Calculated properties

With r2SCAN with HSE06 band edges, we obtain for As in an interstitial position (Asᵢ) in beta-Si₃N₄ (remark: further charges may be stable) a zero phonon line (electron capture at charge +1) of 2.91 eV and a mean phonon energy (electron capture at charge +1) of 67 meV.

With r²SCAN, we obtain for Rb2CdP2O7 (space group P21/c) a distance to the next valence band of 0.00 eV.

With r2SCAN with HSE06 band edges, we obtain for a Cl atom occupying a Se lattice site (Cl_Se) in Ba₂B₄Se₁₃ (space group P2₁/c) (site 4e at 0.46 0.23 0.94) a zero phonon line (electron capture at charge 0) of 1.37 eV, a relaxation energy (electron capture at charge 0) of 0.81 eV, a mean phonon energy (electron capture at charge 0) of 25 meV, a lower bound on the Huang Rhys factor (electron capture at charge 0) of 32.9, a classical barrier to nonradiative capture (electron capture at charge 0) of 0.10 eV and an emission peak if radiative (electron capture at charge 0) of 0.56 eV.

With r²SCAN, we obtain for ScCu₂Zn₂Ga₂ (space group C2/m) a states at the Fermi level per eV per atom of its element (Sc 3d) of 0.66, a states at the Fermi level per eV per atom of its element (Cu 3d) of 0.069, a states at the Fermi level per eV per atom of its element (Zn 3d) of 0.010, a states at the Fermi level per eV per atom of its element (Ga 4s) of 0.023 and a states at the Fermi level per eV per atom of its element (Ga 4p) of 0.33.

With r2SCAN+rVV10 shifted to the HSE06 gap, we obtain for Cs2Pm2ZrSe6 (space group C2/m) a refractive index at long wavelengths of 2.37, an electronic permittivity of 5.63, a refractive index at 589 nm of 2.62, a birefringence at long wavelengths of 0.186, a birefringence at 589 nm of 0.312 and an onset of direct absorption at 1 per μm of 2.87 eV.

With r2SCAN+rVV10, we obtain for CsTcBr₆ (space group C2/m) a quadrupole coupling size (Tc) of 8.38 MHz and a highest NQR line (Tc) of 1.34 MHz.

With r2SCAN+U, we obtain for double perovskite Mn₂CrSbO₆ (at 300 K) a lattice thermal conductivity of 4.5 W/(m K), an isotopically pure lattice thermal conductivity of 4.5 W/(m K), a lattice thermal conductivity in 100 nm grains of 3.1 W/(m K), a lattice thermal diffusivity of 1.5 mm²/s, an isochoric heat capacity of 3.00 MJ/(m³ K) and a heat capacity weighted anharmonic linewidth percent of frequency of 2.7.

Calculations on Fe₅Nb(PO₄)₆ (space group P1) with r2SCAN+U yield a gap slope with pressure of -30.3 meV/GPa, a calculated gap slope with log volume of 4.04 eV, a calculated least direct gap slope with log volume of 4.14 eV, a log moment slope with log volume of 0.00 and a hydrostatic bulk modulus of 133 GPa.